Computed values

crystal & space group & method & result \\
\hline
C11H9FN2O3 & P-1, triclinic & r²SCAN+rVV10 & density of states effective mass for electrons 7.6 m_0; effective conduction band density of states (300 K) 5.2e+20 per cm³; E_CB2 − E_CB1 0.03 eV; mh 14 m_0; density of states effective mass of holes 10 m_0; effective valence band density of states (300 K) 8.4e+20 per cm³ \\
Ti12Bi15CaO48 & P1, triclinic & DFT (r2SCAN) & density of states effective mass for electrons 2.3 m_0; effective conduction band density of states (300 K) 8.6e+19 per cm³; energy of the next same-spin conduction band above the lowest conduction band 2.39 eV; energy offset to the CBM of the other spin channel 2.39 eV; mh 3.7 m_0; density of states effective mass of holes 2.7 m_0 \\
UTlNaF6 & P-31c, trigonal & r²SCAN+U & density of states effective mass for electrons 35 m_0; effective conduction band density of states (300 K) 5.3e+21 per cm³; energy of the next same-spin conduction band above the lowest conduction band 0.00 eV; energy offset to the CBM of the other spin channel 0.59 eV; density of states effective mass of holes 25 m_0; effective valence band density of states (300 K) 3.2e+21 per cm³ \\
layered lithium iron(III) oxide & - & r²SCAN+U & density of states effective mass for electrons 8.4 m_0; effective conduction band density of states (300 K) 6.1e+20 per cm³; energy of the next same-spin conduction band above the lowest conduction band 0.90 eV; mh 2.8 m_0; density of states effective mass of holes 6.4 m_0; effective valence band density of states (300 K) 4.1e+20 per cm³ \\
FeMnRbCl5 & C2/c, monoclinic & r²SCAN+U+rVV10 & density of states effective mass for electrons 19 m_0; effective conduction band density of states (300 K) 2.1e+21 per cm³; energy of the next same-spin conduction band above the lowest conduction band 0.00 eV; mh 6.1 m_0; density of states effective mass of holes 4.3 m_0; effective valence band density of states (300 K) 2.2e+20 per cm³ \\
Ga2EuSe2S2 & Cccm, orthorhombic & r²SCAN+rVV10 & density of states effective mass for electrons 0.42 m_0; effective conduction band density of states (300 K) 6.9e+18 per cm³; energy of the next same-spin conduction band above the lowest conduction band 0.68 eV; density of states effective mass of holes 34 m_0; effective valence band density of states (300 K) 5e+21 per cm³; E(VB) − E(VB−1) in the spin channel of the valence-band maximum 0.00 eV \\
WS8Cl6 & P-1 & r²SCAN+rVV10 & density of states effective mass for electrons 14 m_0; effective conduction band density of states (300 K) 1.4e+21 per cm³; E_CB2 − E_CB1 0.00 eV; mh 6.9 m_0; density of states effective mass of holes 4.6 m_0; effective valence band density of states (300 K) 2.5e+20 per cm³ \\
MnNaBr2Cl & Cmcm, orthorhombic & r²SCAN+U+rVV10 & density of states effective mass for electrons 6.3 m_0; effective conduction band density of states (300 K) 4e+20 per cm³; energy of the next same-spin conduction band above the lowest conduction band 0.00 eV; mh 1.8 m_0; density of states effective mass of holes 6.5 m_0; effective valence band density of states (300 K) 4.1e+20 per cm³ \\
C6H11Cl5OZr & P-1 & r²SCAN+rVV10 & density of states effective mass for electrons 8.7 m_0; effective conduction band density of states (300 K) 6.5e+20 per cm³; E_CB2 − E_CB1 0.00 eV; mh 8.3 m_0; density of states effective mass of holes 6.3 m_0; effective valence band density of states (300 K) 3.9e+20 per cm³ \\
BaTeF6 & Fdd2 & DFT (r2SCAN) & density of states effective mass for electrons 5.4 m_0; effective conduction band density of states (300 K) 3.1e+20 per cm³; E_CB2 − E_CB1 0.03 eV; mh 12 m_0; density of states effective mass of holes 13 m_0; effective valence band density of states (300 K) 1.2e+21 per cm³ \\
CmAsO3 & P2_1/m, monoclinic & DFT (r2SCAN) & density of states effective mass for electrons 1.9 m_0; effective conduction band density of states (300 K) 6.8e+19 per cm³; energy of the next same-spin conduction band above the lowest conduction band 0.43 eV; mh 1.8 m_0; density of states effective mass of holes 3.7 m_0; effective valence band density of states (300 K) 1.8e+20 per cm³ \\
SnCdRb2Te4 & I-42m, tetragonal & r²SCAN+rVV10 & density of states effective mass for electrons 0.34 m_0; effective conduction band density of states (300 K) 5.1e+18 per cm³; E_CB2 − E_CB1 2.22 eV; mh 0.89 m_0; density of states effective mass of holes 2.6 m_0; effective valence band density of states (300 K) 1e+20 per cm³ \\
TaFeCa2O6 & P2_1/c, monoclinic & r²SCAN+U & density of states effective mass for electrons 5.0 m_0; effective conduction band density of states (300 K) 2.8e+20 per cm³; energy of the next same-spin conduction band above the lowest conduction band 0.00 eV; mh 3.6 m_0; density of states effective mass of holes 3.9 m_0; effective valence band density of states (300 K) 1.9e+20 per cm³ \\
3R-tantalum disulfide & R3m, rhombohedral & r²SCAN+rVV10 & density of states effective mass for electrons 3.1 m_0; effective conduction band density of states (300 K) 1.4e+20 per cm³; energy of the next same-spin conduction band above the lowest conduction band 0.20 eV; mh 1.5 m_0; density of states effective mass of holes 5.1 m_0; effective valence band density of states (300 K) 2.9e+20 per cm³ \\
CoSrAsO6 & P312, trigonal & r²SCAN+U & density of states effective mass for electrons 6.7 m_0; effective conduction band density of states (300 K) 4.3e+20 per cm³; energy of the next same-spin conduction band above the lowest conduction band 0.01 eV; mh 3.0 m_0; density of states effective mass of holes 4.1 m_0; effective valence band density of states (300 K) 2.1e+20 per cm³ \\
C10H10F6N2PPd & P-1, triclinic & r²SCAN+rVV10 & density of states effective mass for electrons 10 m_0; effective conduction band density of states (300 K) 8.5e+20 per cm³; E_CB2 − E_CB1 1.30 eV; mh 5.0 m_0; density of states effective mass of holes 8.7 m_0; effective valence band density of states (300 K) 6.5e+20 per cm³ \\